{"compound": "Sr₇MgSi₄", "space_group": "#215", "method": "PET-OMat-S (machine-learned potential)", "unit cell volume [Å³]": 421.7, "number of atoms in the cell": 12, "volume per atom [Å³]": 35.14}
{"compound": "CrSn₂", "space_group": "#180", "method": "r²SCAN", "remark": "doubtful", "unit cell volume (9 atoms) [Å³]": 202.9, "volume per atom [Å³]": 22.55}
{"compound": "LuScO₃ (lutetium scandium oxide)", "space_group": "#148", "method": "HSE06+D3", "cell volume (hexagonal axes) [Å³]": 370.2, "number of formula units Z": 6}
{"compound": "In₂PSb", "space_group": "#160", "method": "GGA-PBEsol", "volume of the unit cell (hexagonal axes) [Å³]": 355.2, "number of formula units Z": 3}
{"compound": "Ti₄Ru", "space_group": "#2", "method": "r²SCAN", "cell volume (Z = 1) [Å³]": 80.26}
{"compound": "Y₄PtIn", "space_group": "#216", "method": "r²SCAN", "unit cell volume [Å³]": 2610, "number of formula units Z": 16, "volume per atom [Å³]": 27.19}
{"compound": "InGaPAs", "space_group": "#31", "method": "GGA-PBEsol", "unit cell volume [Å³]": 191.8, "number of formula units Z": 2}
{"compound": "AlB₂NSb₂", "space_group": "#8", "method": "MACE-MPA-0 (machine-learned potential)", "unit-cell volume [Å³]": 196.8, "number of atoms in the cell": 12}